r2SCAN predicts that Sc3Ni4Ge2Si2 (space group #71) has a shear elastic modulus of 96.1 GPa, a tensile modulus of 236 GPa, a lateral contraction ratio ν of 0.23, a ρ_calc of 5.97 g/cc, a bulk modulus −V(∂P/∂V) of 145 GPa and an A^U of 0.05.
r2SCAN gives β-LuAlB4 a shear elastic modulus of 161 GPa, a tensile modulus of 376 GPa, a lateral contraction ratio ν of 0.17, a ρ_calc of 6.95 g/cc, a bulk modulus −V(∂P/∂V) of 184 GPa and an A^U of 0.81.
r2SCAN predicts that La4AgAu3 (space group Pm) has a shear elastic modulus of 17.3 GPa, a tensile modulus of 47.7 GPa, a lateral contraction ratio ν of 0.38, a ρ_calc of 9.35 g/cc, a bulk modulus −V(∂P/∂V) of 66.0 GPa and an A^U of 0.50.
r2SCAN gives MgAs4 (space group P21/c) a shear elastic modulus of 30.9 GPa, a tensile modulus of 77.0 GPa, a lateral contraction ratio ν of 0.24, a ρ_calc of 4.59 g/cc, a bulk modulus −V(∂P/∂V) of 49.7 GPa and an A^U of 0.38. As measured, MgAs4 (P41212) has a density of 4.62 g/cm³.
r2SCAN predicts that Mg2RhAl4Ge2 (space group #139) has a shear elastic modulus of 45.1 GPa, a tensile modulus of 115 GPa, a lateral contraction ratio ν of 0.28, a ρ_calc of 4.20 g/cc, a bulk modulus −V(∂P/∂V) of 86.8 GPa and an A^U of 0.15.
r2SCAN predicts that Lu2Hf4Ga3C3 (space group #63) has a shear elastic modulus of 89 GPa and a tensile modulus of 216 GPa.
r2SCAN predicts that LaTiN2 (space group #59) has a shear elastic modulus of 86.3 GPa, a tensile modulus of 221 GPa, a lateral contraction ratio ν of 0.28, a ρ_calc of 6.37 g/cc, a bulk modulus −V(∂P/∂V) of 167 GPa and an A^U of 0.71.
r2SCAN+D4 gives Ac2Ga2Te (space group R-3m) a shear elastic modulus of 41 GPa and a tensile modulus of 99 GPa.
r2SCAN predicts that Cs2SiP2 (space group #72) has a shear elastic modulus of 8 GPa and a tensile modulus of 22 GPa.
r2SCAN+rVV10 gives AgBiP2S6 (space group P-1) a shear elastic modulus of 17.5 GPa, a tensile modulus of 43.6 GPa, a lateral contraction ratio ν of 0.25, a ρ_calc of 4.33 g/cc, a bulk modulus −V(∂P/∂V) of 25.5 GPa and an A^U of 1.8.
r2SCAN predicts that ScZrNi2Al4 (space group #38) has a shear elastic modulus of 83.8 GPa, a tensile modulus of 206 GPa, a lateral contraction ratio ν of 0.23, a ρ_calc of 4.79 g/cc, a bulk modulus −V(∂P/∂V) of 126 GPa and an A^U of 0.50.
r2SCAN gives ScMgZr2Tc8 (space group P3m1) a shear elastic modulus of 40 GPa and a tensile modulus of 113 GPa.